Computed values

When tetragonal spinel MgMn2O4 is calculated with GW (G0W0@r²SCAN), the calculated band gap is 2.79 eV. When triclinic Sc-Hf-Zr compound Sc5Hf2Zr5 (#2) is calculated with DFT-r2SCAN, the calculated band gap is 0.00 eV. When hexagonal lithium barium copper arsenide (LiBa2CuAs2) (#187) is calculated with DFT-HSE06, the calculated band gap is 1.04 eV. We ran TASK on CuPt-ordered Ga2PAs and found that its calculated band gap is 2.08 eV. As measured, GaP0.5As0.5 (alloy, F-43m) has a band gap of 2.05 eV. We ran DFT-HSE06 on tetragonal La-Sc-Al compound LaScAl2 (#123) and found that its calculated band gap is 0.00 eV. When PtPd2 (P-3m1) is calculated with DFT-PBEsol, the calculated band gap is 0.00 eV. When CsAuMnTe2 (Cmme) (spins parallel) is calculated with DFT-HSE06, the calculated band gap is 1.87 eV. We ran HISS on SrNiSi (P4/nmm) (+1% biaxial strain in the (001) plane) and found that its calculated band gap is 0.00 eV. When CaGaAsO (P63mc) (+2.25% shear strain between [0001] and [1-100]) is calculated with HISS, the calculated band gap is 2.83 eV. We ran DFT-HSE06 on orthorhombic lithium yttrium uranium selenide (LiYUSe4) (#74) and found that its calculated band gap is 2.22 eV. When rhombohedral Rh3IrP4Te4 (#146) is calculated with DFT-HSE06, the calculated band gap is 1.27 eV. When orthorhombic barium gallium selenide (BaGa4Se7) (#31) is calculated with DFT-HSE06, the calculated band gap is 2.70 eV. Measurements on BaGa4Se7 (Pc) find a band gap of 2.64 eV.